## LiCdCl3 (P21/m)
r²SCAN+rVV10 results
m_h* (21° from a): 2.4 m₀
m_h* (∥ b): 4.0 m₀
hole effective mass at 8° from [101]: 5.0 m₀